Calculated properties

We ran DFT (r2SCAN) on PdAu4Zn in C2/m, #12 (remark: metallic, and in good metals electrons carry most of the heat) and found that its B/G ratio is 7.41, its speed of sound (longitudinal) is 3.35 km s⁻¹, its transverse elastic wave velocity vt is 1.13 km s⁻¹, its Debye-averaged speed of sound is 1.29 km s⁻¹, its θD is 151 K and its minimum lattice thermal conductivity κ_min is 0.48 W/mK.

We ran DFT (r2SCAN) on TbNi2Ge2 in I4/mmm (remark: metallic, and in good metals electrons carry most of the heat) and found that its B/G ratio is 2.36, its speed of sound (longitudinal) is 4.82 km s⁻¹, its transverse elastic wave velocity vt is 2.51 km s⁻¹, its Debye-averaged speed of sound is 2.81 km s⁻¹, its θD is 332 K and its minimum lattice thermal conductivity κ_min is 0.86 W/mK.

We ran DFT (r2SCAN) on BaNiGa2 in Cmcm (remark: metallic, and in good metals electrons carry most of the heat) and found that its B/G ratio is 2.06, its speed of sound (longitudinal) is 3.91 km s⁻¹, its transverse elastic wave velocity vt is 2.12 km s⁻¹, its Debye-averaged speed of sound is 2.36 km s⁻¹, its θD is 252 K and its minimum lattice thermal conductivity κ_min is 0.58 W/mK.

When Ag5Se in Cmmm, #65 is calculated with DFT (r2SCAN) (remark: metallic, and in good metals electrons carry most of the heat), the B/G ratio is 4.29, the speed of sound (longitudinal) is 3.51 km s⁻¹, the transverse elastic wave velocity vt is 1.48 km s⁻¹, the Debye-averaged speed of sound is 1.68 km s⁻¹, the θD is 190 K and the minimum lattice thermal conductivity κ_min is 0.52 W/mK.

We ran DFT (r2SCAN) on silver bismuth sulfide (AgBiS2) in R-3m, #166 and found that its B/G ratio is 3.67, its speed of sound (longitudinal) is 3.60 km s⁻¹, its transverse elastic wave velocity vt is 1.61 km s⁻¹, its Debye-averaged speed of sound is 1.82 km s⁻¹, its θD is 192 K and its minimum lattice thermal conductivity κ_min is 0.48 W/mK. Experimentally, AgBiS2 (cation-disordered rock salt cubic, Fm-3m) has a longitudinal speed of sound of 3047 m/s and a transverse speed of sound of 1476 m/s.

We ran DFT (r2SCAN) on NbV4W3 in Pmmm, #47 (remark: metallic, and in good metals electrons carry most of the heat) and found that its B/G ratio is 5.71, its speed of sound (longitudinal) is 4.91 km s⁻¹, its transverse elastic wave velocity vt is 1.85 km s⁻¹, its Debye-averaged speed of sound is 2.10 km s⁻¹, its θD is 255 K and its minimum lattice thermal conductivity κ_min is 0.80 W/mK.

When V4Pt2CN in P-3m1 is calculated with DFT (r2SCAN) (remark: metallic, and in good metals electrons carry most of the heat), the B/G ratio is 2.02, the speed of sound (longitudinal) is 6.12 km s⁻¹, the transverse elastic wave velocity vt is 3.34 km s⁻¹, the Debye-averaged speed of sound is 3.73 km s⁻¹, the θD is 490 K and the minimum lattice thermal conductivity κ_min is 1.4 W/mK.

We ran DFT (r2SCAN) on RhCu4Zn5 in P4/mmm, #123 (remark: metallic, and in good metals electrons carry most of the heat) and found that its B/G ratio is 2.91, its speed of sound (longitudinal) is 4.83 km s⁻¹, its transverse elastic wave velocity vt is 2.35 km s⁻¹, its Debye-averaged speed of sound is 2.64 km s⁻¹, its θD is 337 K and its minimum lattice thermal conductivity κ_min is 0.98 W/mK.